- orthorhombic WBC (Pnma, orthorhombic): r2SCAN meta-GGA volume 9 Å³ per atom
- hexagonal Co3MnO8 (P63mc, hexagonal): r²SCAN+U mean on site force constant (Co) 530 N/m, mean on site force constant (Mn) 385 N/m, mean on site force constant (O) 262 N/m
- tetragonal CdMnAl4Se8 (P-4, tetragonal): r²SCAN+rVV10 net moment 0.0 μB per atom
- monoclinic KMnGa2(PO4)3·2H2O (C2/c, monoclinic): r²SCAN+U field gradient Vzz (K) 2.06 ×10²¹ V/m², field gradient's asymmetry (K) 0.17, quadrupole coupling size (K) 3.00 MHz, highest NQR line (K) 1.51 MHz, field gradient Vzz (Mn) -3.41 ×10²¹ V/m², field gradient's asymmetry (Mn) 0.29